At the PET-OMAD-S (machine-learned potential) level, ordered Cs0.75Rb1.25Te in Pm shows a lowest optical phonon at the zone centre (negative if imaginary) of 17.29 cm⁻¹.
According to r²SCAN+rVV10, AuLaSrSe2S in Cmcm has a field gradient Vzz (Sr) of -2.74 ×10²¹ V/m², a field gradient's asymmetry (Sr) of 0.35, a quadrupole coupling size (Sr) of 20.2 MHz, a highest NQR line (Sr) of 3.33 MHz, a field gradient Vzz (La) of 2.34 ×10²¹ V/m² and a field gradient's asymmetry (La) of 0.94.
According to r²SCAN+rVV10, HgPbAg2Cl6 in R3 has a calculated band gap of 2.0 eV.
According to DFT-r2SCAN, Rh5Zr2Hf in Pbam has an interband ε2 (3 eV) of 20 and an interband ε2 (5 eV) of 14.
According to DFT-r2SCAN, ZnCu2GeSe2S2 in Fmm2 (at 300 K) has a lattice thermal conductivity (a) of 6.3 W/(m K), a lattice thermal conductivity (b) of 7.2 W/(m K) and a lattice thermal conductivity (c) of 6.0 W/(m K).
According to GLLB-SC, Ba2SnTe3 in C2/c has a calculated band gap of 2.9 eV.
According to HSE06 with spin–orbit coupling, electrons as charge carriers in alpha-UNa2O4 (remark: The electrons are so heavy that they may hop rather than move in bands, which the calculation assumes) has a Seebeck coefficient at 600 K (doping 1e+18 per cm³) of -856 μV/K, a Seebeck coefficient at 600 K (doping 1e+19 per cm³) of -657 μV/K, a Seebeck coefficient at 600 K (doping 1e+20 per cm³) of -458 μV/K and a Seebeck coefficient at 600 K (doping 1e+21 per cm³) of -257 μV/K.
At the DFT-r2SCAN level, Zn6Ca12Sr in Im-3 shows a volume of 34 Å³/atom.
According to r²SCAN+rVV10, amorphous In80Al11Sn9 oxide (remark: a learned potential made the glass) has a mean Born charge (Al) of 2.85 e, a mean Born charge (In) of 3.25 e, a mean Born charge (O) of -2.12 e and a mean Born charge (Sn) of 3.99 e.
At the r²SCAN with HSE06 band edges level, a substitutional sulfur impurity at the fluorine site (S_F) in TiLiF5 in C2/c (site 4e at 0 0.93 0.25) (remark: further charges may be stable) shows an emission width at 300 K (hole capture at charge -1) of 0.79 eV.
At the DFT-r2SCAN level, La2CaO4 in Cmcm shows a volume of 17 Å³/atom.
At the DFT-r2SCAN level, Zr4MgSc2 in Cmmm shows a mean Bader charge (Sc) of 0.62 e, a mean Bader charge (Mg) of 1.11 e and a mean Bader charge (Zr) of -0.58 e.